First-principles data

Q: What does DFT (PBEsol) give for lead(II) oxide (space group Fm-3m)?
A: The unit cell volume (8 atoms) is 138.9 Å³.

Q: What does PET-OMAD-S (machine-learned potential) give for thallium bismuth selenide (space group I4/mcm)?
A: The unit cell volume (16 atoms) is 454.1 Å³.

Task: estimate the r²SCAN+U result for La2FeSbO7 (space group Imma).
Answer: unit cell volume (Z = 4) 592.7 Å³ and volume per atom 13.47 Å³

Task: estimate the optB86b-vdW result for LiHCl2 (space group Cm).
Answer: unit cell volume (8 atoms) 155.0 Å³

Task: estimate the SevenNet-l3i5 (machine-learned potential) result for PbZnK2O4 (space group P2/m).
Answer: unit cell volume (Z = 1) 119.6 Å³ and volume per atom 14.95 Å³

Q: What does DFT (r2SCAN) give for Ga2Be2MgN4 (space group P-3m1)?
A: The unit cell volume is 83.16 Å³ and the number of atoms in the cell is 9.

Q: What does PET-MAD-S 1.6 (machine-learned potential) give for GaIn2Sb3 (space group I-4m2)?
A: The unit cell volume is 395.2 Å³ and the number of formula units Z is 2.

Q: What does DFT (r2SCAN) give for W2Sc3Si4 (space group Pnma)?
A: The unit cell volume (36 atoms) is 586.8 Å³.

Q: What does DFT (r2SCAN) give for Al2RhFe (space group P4/mmm)?
A: The unit cell volume is 51.76 Å³ and the number of formula units Z is 1.

Q: What does DFT (r2SCAN) give for SiAsTe3 (space group R3m)?
A: The unit cell volume (hexagonal axes, 15 atoms) is 420.6 Å³ and the volume per atom is 28.04 Å³.

Task: estimate the hybrid DFT (HSE06) result for Lu2TaNbSe8 (space group C2).
Answer: unit cell volume (24 atoms) 580.3 Å³ and volume per atom 24.18 Å³

Q: What does PET-MAD-S 1.6 (machine-learned potential) give for La4Sc2O9 (space group Cm)?
A: The unit cell volume (30 atoms) is 480.2 Å³.